Simulation summary

At the r2SCAN+rVV10 level, TlLaCl4 [Pnma] shows a volume of the conventional unit cell (Z = 4) of 641.3 Å³.

According to r2SCAN, trigonal SrBi2O6 [P-31m] has a volume of the unit cell (Z = 1) of 144.4 Å³.

At the r2SCAN level, SnPbTi2O6 [I4mm] shows a unit cell volume (Z = 2) of 267.1 Å³.

According to rev-vdW-DF2, As2AlB3N6 [P3m1] has a cell volume V (12 atoms) of 129.6 Å³.

According to PBE, hexagonal SrPbP [P-6m2] has a unit cell volume of 89.74 Å³, a number of atoms in the cell of 3 and a volume per atom of 29.91 Å³.

According to HSE06, tetragonal TaMoO4 [I41md] has a unit cell volume (Z = 4) of 283.4 Å³ and a volume per atom of 11.81 Å³.

According to r2SCAN+SOC, orthorhombic CGe2Si2 [Imm2] has a cell volume of 336.6 Å³, a number of atoms in the cell of 20 and a volume per atom of 16.83 Å³.

According to r2SCAN+D4, double perovskite Sr2YTaO6 has a conventional cell volume (20 atoms) of 280.2 Å³ and a volume per atom of 14.01 Å³.